Computed values

ScZrAg$_2$ in P4mm, No. 99 by r2SCAN → modulus of the zirconium nuclear quadrupole coupling e²Qq/h 19.8 MHz, highest Zr NQR frequency 5.94 MHz